DFT results

Within r²SCAN, CoRuS4 (space group P21/c) is found to have a cell volume (Z = 2) of 179.3 Å³.
Within PBEsol, Al4InP4Sb (space group I-4) is found to have a cell volume of 457.5 Å³, a number of formula units Z of 2 and a volume per atom of 22.87 Å³.
Within PBEsol, ScPt4Sn5 (space group P-6m2) is found to have a cell volume (10 atoms) of 211.7 Å³.
CaMgGeO4 (space group Pnma) was studied in HSE06, where its cell volume (28 atoms) equals 359.5 Å³.
MnFe3 (space group P4/mmm) was studied in r²SCAN (remark: doubtful: the cell isn't fully relaxed), where its cell volume (4 atoms) equals 45.92 Å³ and its volume per atom equals 11.48 Å³.
IrPd3 (space group Pm-3m) was studied in SOGGA, where its cell volume equals 56.69 Å³, its number of formula units Z equals 1 and its volume per atom equals 14.17 Å³.
Ir4PtAl5 (space group P4/mmm) was studied in r²SCAN, where its cell volume (10 atoms) equals 136.5 Å³.
Within r²SCAN, Ca2Sc3InO8 (space group Cm) is found to have a cell volume (28 atoms) of 337.2 Å³.